DFT results

Calculations on Sr₂Mg₅Ag₄ (#71) with r2SCAN meta-GGA yield a plasma frequency of 4.77 eV, a rms Fermi velocity of 6.74 ×10⁵ m/s, a resistivity times mean free path of 15.5 ×10⁻¹⁶ Ω m², a lowest plasma frequency of 3.95 eV, a highest plasma frequency of 5.65 eV and a resistivity times mean free path along best axis of 11.8 ×10⁻¹⁶ Ω m².

Calculations on SnV₂Cl₆ (#12) with r2SCAN+U+rVV10 yield an energy above hull of 61 meV/atom, a density of 3.26 g/cm³ and a formation energy with spin-orbit coupling of -1.398 eV/atom.

With r2SCAN+SOC, we obtain for holes in CdZnO2 (P-4m2) (remark: The undoped crystal's own electrons and holes change the coefficient by 10 μV/K or more up to 10¹⁹ per cm³ at 600 K and up to 10²⁰ at 900 K, and the second set's often at heavier doping and lower temperature too. Those values, of which some even have their sign reversed, hang on the gap, and on giving electrons and holes the same relaxation time. r2SCAN usually makes a gap too narrow. HSE06 gives these bands a gap of 1.44 eV) a highest power factor over relaxation time (with a coefficient of at least 100 microvolt per K, 300 K) of 14 ×10¹⁰ W/(m K² s).

With r2SCAN meta-GGA, we obtain for Li4CoFeS4 (P1) a net magnetic moment of 0.10 μB/atom.

Calculations on Na4CoPd3O8 (C2/m) with r2SCAN+U yield a Curie temperature of 6.7 K, a mean field temperature of 11 K, a Curie Weiss temperature of 11 K, a magnon bandwidth of 11 meV, a spin wave stiffness of 20 meV Å² and an exchange stiffness of 0.04 pJ/m.

With r2SCAN meta-GGA, we obtain for a neutral Pb vacancy (next to 5 Se and 1 Te) in Pb2Sn8Se5Te5 (P1) (40-atom cell) a mean outward shift of the defect site's first shell of neighbours of 0.015 Å and a largest shift of a host atom of 0.273 Å.

With r2SCAN+rVV10, we obtain for the FeB-type TiB (101)–Ti (0001) interface a work of separation of 5.37 J/m², a work of adhesion (at most twice the metal's surface energy) of 4.81 J/m², a contact angle of 0 degrees and a spacing of 1.46 Å.

With r2SCAN+rVV10, we obtain for CdI2-type HfSe₂ an electron density of states mass of 1.8 m_e, an effective density of conduction states at 300 K of 5.9e+19 per cm³, a distance to the next conduction band of 2.56 eV, a hole mass of 0.51 m_e, a hole density of states mass of 1.9 m_e and an effective density of valence states at 300 K of 6.8e+19 per cm³.

With HSE06+SOC, we obtain for electrons in the conduction band of RbLu(SO₄)₂ (#13) a Seebeck coefficient at 300 K (doping 1e+18 per cm³) of -402 μV/K and a Seebeck coefficient at 300 K (doping 1e+19 per cm³) of -215 μV/K.

Calculations on C₈H₂₄Cl₄N₂Pb (#36) with r2SCAN+rVV10 yield an electron mass (along b) of 0.37 m_e and an electron mass (along c) of 0.74 m_e.

Calculations on AgInSiS₄ (#82) with r2SCAN meta-GGA (remark: signs depend on the cell's orientation) yield a Pockels coefficient (r41) of 4.58 pm/V, a Pockels coefficient (r63) of 3.48 pm/V, a Pockels coefficient (r13) of -3.18 pm/V and a Pockels coefficient (r51) of -3.01 pm/V.

Calculations on Ba₃In₂O₆ (#139) (under uniaxial strain of +2% in the [110] direction) with r2SCAN meta-GGA yield a lowest optical phonon at the zone centre (negative if imaginary) of 54.54 cm⁻¹, a mean electronic relative permittivity of 4.288 and a long-wavelength refractive index (mean over directions) of 2.071.

Calculations on NdH₂I (#166) with r2SCAN+rVV10 yield an electrons per atom (filled shells, Nd 5d) of 2.0, a band centre from the valence band top (filled shells, Nd 5d) of -2.98 eV, an electrons per atom (filled shells, H 1s) of 1.2, a band centre from the valence band top (filled shells, H 1s) of -3.21 eV, an electrons per atom (filled shells, I 5p) of 5.2 and a band centre from the valence band top (filled shells, I 5p) of -2.44 eV.

With r2SCAN+rVV10, we obtain for Cs3Rb2Cl3F2 (I4/mmm) an electron mass (in the ab plane) of 0.44 m_e and an electron mass (along c) of 0.59 m_e.

Calculations on Zr2Fe (C2/m) with r2SCAN meta-GGA yield a density of 6.87 g/cm³.

Calculations on MgCd2S3 (P-3m1) (-0.5% biaxial strain in the (0001) plane) with DFT-LDA yield a volume of 18.4 Å³/atom.